DFT results

* Mn3C2 (Pnma, orthorhombic): r²SCAN ħω_p 1.85 eV, Fermi-surface rms average of vF 1.60 ×10⁵ m/s, λ × ρ0 24.9 ×10⁻¹⁶ Ω m², lowest plasma frequency ωp 1.07 eV, largest principal value of ωp 2.43 eV, figure of merit ρλ along the optimal transport axis 15.7 ×10⁻¹⁶ Ω m²
* AuSc4SeS2 (P2/m): r²SCAN ħω_p 3.25 eV, Fermi-surface rms average of vF 3.68 ×10⁵ m/s, λ × ρ0 18.2 ×10⁻¹⁶ Ω m², lowest plasma frequency ωp 2.75 eV, largest principal value of ωp 3.60 eV, figure of merit ρλ along the optimal transport axis 15.1 ×10⁻¹⁶ Ω m²